Computed values

Task: estimate the r2SCAN+rVV10 result for AcHBr₂ (P6₃/mmc).
Answer: distance to the next valence band 0.00 eV

Task: estimate the DFT-r2SCAN result for Na2TlRhO4 (P2/m).
Answer: distance to the next valence band 0.41 eV

Q: What does r2SCAN+rVV10 give for Cs₂PbI₂Br₂ (I4/mmm)?
A: The distance to the next valence band is 0.75 eV.

Q: What does r2SCAN+rVV10 give for Cs₂TeI₂Cl₄ (I4/mmm)?
A: The distance to the next valence band is 0.76 eV.

Q: What does r2SCAN+rVV10 give for lead selenide (PbSe) (P6₃/mmc)?
A: The distance to the next valence band is 0.00 eV.

Q: What does r2SCAN+rVV10 give for BaGa4Se7 (Pc)?
A: The distance to the next valence band is 0.00 eV.

Q: What does r2SCAN+rVV10 give for K₃Y₃HfSe₈ (R-3m)?
A: The distance to the next valence band is 0.00 eV.

Q: What does DFT-r2SCAN give for Lu₂Ti₄O₁₁ (C2/c)?
A: The distance to the next valence band is 0.00 eV.